{"formula": "AlN", "case": "Al-site Ca complexed with Al-site Sc", "xc": "hybrid DFT (HSE06)", "association energy (energy released on pairing) for Fermi energy at the valence band edge [eV]": -0.02, "association energy (energy released on pairing) for Fermi energy at mid-gap [eV]": 0.00, "association energy (energy released on pairing) for Fermi energy at the conduction band edge [eV]": 0.00, "association energy (energy released on pairing) for neutral pair from neutral constituents [eV]": -0.02}
{"formula": "In4GaAs4Sb", "sg": "Cm", "case": "(010)-oriented surface, 4.3 Å film", "xc": "HISS", "E_vac − E_CBM [eV]": 3.41}